Calculated properties

At the r2SCAN level, YCo2Ga2 (I4/mmm) shows an energy above hull of 94 meV/atom, a cohesive energy of 4.22 eV/atom, a states at Fermi level of 0.60 per eV per atom, an unenhanced Sommerfeld coefficient of 7.05 mJ/(mol K²) and a density of 7.05 g/cm³.

According to r2SCAN, SrCaCu$_{2}$Si$_{2}$ (#164) has an energy above hull of 30 meV/atom, a cohesive energy of 3.90 eV/atom, a states at Fermi level of 0.70 per eV per atom, an unenhanced Sommerfeld coefficient of 9.90 mJ/(mol K²) and a density of 4.03 g/cm³.